compound; symmetry; case; experiment; functional; remark; result
Ba2PdTiO6; Fm-3m; electrons; -; HSE06 + spin-orbit coupling; -; "Seebeck coefficient (1e+18 cm⁻³ doping, 600 K) -678 uV/K; Seebeck coefficient (1e+19 cm⁻³ doping, 600 K) -480 uV/K; Seebeck coefficient (1e+20 cm⁻³ doping, 600 K) -281 uV/K; Seebeck coefficient (1e+21 cm⁻³ doping, 600 K) -92 uV/K"
CaFe2O4-type BaLa2O4; -; -; -; r2SCAN; -; "∂Pa/∂T at constant strain at 300 K 3.1 MPa/K; temperature derivative of thermal pressure in the b direction at 300 K 3.8 MPa/K; thermal pressure slope ∂Pth/∂T along c at 300 K 2.9 MPa/K"
Sr3AlHO4; I4/mcm; -; -; r2SCAN; -; "EFG tensor eigenvalue Vzz for Al -1.57 ×10²¹ V/m²; Al-site field-gradient asymmetry parameter 0.00; Al NQCC (absolute value) 5.58 MHz; highest nuclear quadrupole resonance frequency of aluminum 1.67 MHz; EFG tensor eigenvalue Vzz for O -2.30 ×10²¹ V/m²; O-site field-gradient asymmetry parameter 0.31"
Ba2ScSbO6; Fm-3m; -; -; r2SCAN shifted to the HSE06 gap; -; "photon energy at which the direct absorption coefficient reaches 10 μm⁻¹ 6.39 eV; direct-transition absorption coefficient α(589 nm) 0.00 per μm; η_max of an ideal 0.5 μm thick solar cell (direct transitions only) 0.0 %"
Ca8As5P; I-4; -; -; r2SCAN+rVV10; -; "reflectance at 450 nm 33 %; reflectance at 550 nm 21 %; reflectance at 633 nm 15 %; reflectance at 650 nm 13 %"
AsS2; P2_1; (11-1) slab, outermost layer S, subsurface AsS, from the bulk band edges; -; HSE06; -; E_vac − E_VBM 5.98 eV
La5Ga2; C2/c; -; -; r2SCAN; -; "spontaneous magnetization 0.064 T; P(EF) 22 %"
Ni2Sb3; R-3c; -; -; r2SCAN; -; "imaginary part of the interband dielectric function at 3 eV 19; imaginary part of the interband dielectric function at 5 eV 6.7"
Pt; -; -; C44 = 76.5 GPa (fcc); PBE+D3; -; "C33 343 GPa; C44 72.7 GPa; C66 72.7 GPa"
Fe3Pt2; P63/mmc; -; -; PBEsol; -; "density ρ 11.69 g/cm^3; average nearest-neighbor distance ⟨dNN⟩ 2.489 angstrom; unit-cell parameter a 3.816 angstrom; c-axis lattice parameter 12.56 angstrom; average first-shell bond length around the Fe site 2.548 angstrom"
SrY4In5; P4/mmm; (110) slab, film thickness 10.6 Å; -; HSE06; -; work function Φ 3.49 eV
Ca2MgWO6; P2_1/c; Li incorporated on the Mg sublattice; -; r2SCAN with HSE06 band edges; -; "unpaired-electron count n_unp at a net charge of +3 0.00; unpaired-electron count n_unp at a net charge of 0 1; unpaired-electron count n_unp at a net charge of -1 0.00"
β-Al0.5Ga1.5O3/β-Al1.25Ga0.75O3 on β-Ga2O3(010); -; -; -; a dielectric-dependent hybrid + spin-orbit coupling; this method failed a lab check: barrier for holes; valence band step from β-Al1.25Ga0.75O3 to β-Al0.5Ga1.5O3 0.132 eV
Ba2(HF)3(AsF6)(BF4)2F; P6_3/mmc; -; -; r2SCAN shifted to the HSE06 gap; -; "photon energy at which the direct absorption coefficient reaches 1 μm⁻¹ 8.89 eV; calculated excess of the optical onset over the energy gap 0.63 eV; photon energy at which the direct absorption coefficient reaches 10 μm⁻¹ 9.21 eV; direct-transition absorption coefficient α(589 nm) 0.00 per μm; η_max of an ideal 0.5 μm thick solar cell (direct transitions only) 0.0 %"
In (101) bonded to Mo-terminated Mo3Si (001); -; -; -; r2SCAN+rVV10; -; "work of separation (WoS) 2.53 J/m2; work of adhesion (limited to the metal's work of cohesion) 1.03 J/m2; contact angle 0 deg; interlayer distance at the interface 1.61 angstrom"
YScBr6; C2; -; -; r2SCAN+rVV10; -; "energy above the convex hull 4 meV per atom; crystal binding energy relative to isolated atoms 4.22 eV atom⁻¹; density ρ 3.95 g/cm^3"
MnO2; P4_2/m; -; MnO2 (rutile, P42/mnm): Néel temperature = 94 K; r2SCAN+U; -; "Néel temperature TN 97 K; mean-field transition temperature TMF 155 K; bandwidth of spin-wave excitations 38 meV"
Cs2VTe2S; C2/m; -; -; r2SCAN+rVV10 shifted to the HSE06 gap; -; "calculated excess of the optical onset over the energy gap 0.08 eV; photon energy at which the direct absorption coefficient reaches 10 μm⁻¹ 2.50 eV; direct-transition absorption coefficient α(589 nm) 0.60 per μm; η_max of an ideal 0.5 μm thick solar cell (direct transitions only) 16.3 %"
C2H9GaN2; Cc; -; -; r2SCAN+rVV10; -; "stiffness coefficient c11 16.4 GPa; stiffness coefficient c12 3.4 GPa; stiffness coefficient c13 2.6 GPa; stiffness coefficient c22 25.2 GPa; stiffness coefficient c23 6.8 GPa; stiffness coefficient c33 17.4 GPa"
La6FeSn2S14; P3; -; -; r2SCAN; -; m*h,∥c 2.5 m_0
beta-Ga2O3; C2/m; interstitial H next to interstitial O; -; r2SCAN; the host may rearrange around H_i–O_i(0); "metastable donor level (+1/0) above Ev 2.02 eV; metastable acceptor level (0/-1) above Ev 1.25 eV"
Li2HP3O9; P1; -; -; r2SCAN shifted to the HSE06 gap; -; "refractive index for 589 nm light polarised at an angle of 40° to the b-axis 1.59; index of refraction at 589 nm along a principal axis tilted 4° from a 1.60; refractive index at 589 nm at 44° to the c axis 1.62"
CuSnSb; P3m1; -; -; r2SCAN+rVV10; -; "nearest-neighbour bond length d(Cu–Sb) 2.59 angstrom; nearest-neighbour bond length d(Cu–Sn) 2.67 angstrom"
Ca3BiO6; R-3; (11-23) slab, outermost layer O, subsurface O, O, O and Ca2O2; -; r2SCAN; -; work function Φ 4.72 eV